First-principles data

[GGA-PBEsol] α′-NaV₂O₅: spin contribution to the V magnetic moment = 0.28 μB